Simulation summary

formula, symmetry, theory, remark, excess enthalpy over a mechanical mixture of Pm3̄m SrNiO₃ and Pm3̄m BaNiO₃ [meV per atom]
barium strontium nickel oxide (BaSrNi₂O₆), No. 225, hybrid DFT (HSE06), doubtful: the cell and its end members may not have kept one structure, 10.20